Simulation summary

rhombohedral GaMgAsPo in R3m, (01-15)-oriented surface | r²SCAN | surface energy σ: 0.39 J m-2
monoclinic ZnHgCd₂Te₄ in Pm | GGA-PBEsol | CBM effective mass: 0.04 m_e